r2SCAN+rVV10 gives P6_3/mmc AlTi4N3(0001) deposited on Pm-3m HoHg(111) an ideal work of separation (W_sep) of 3.07 J/m^2, a shortest film–substrate distance of 2.86 Å and a contact potential across the interface of 0.955 eV.
HSE gives Ta2VMo2 (R-3m) a lowest zone-center optical phonon frequency (negative if imaginary) of 152.1 cm^-1.
r²SCAN gives NiSr2Si3 (Fmmm, no. 69) a Ni 3d PDOS per atom integrated over occupied states of 9.0, a Ni 3d-band center vs. E_F (occupied states) of -1.64 eV, a Si 3p PDOS per atom integrated over occupied states of 3.4 and a Si 3p-band center vs. E_F (occupied states) of -2.60 eV.
HSE predicts that Ag3Sb2F18 (P21/c) has a computed band-gap energy of 2.47 eV.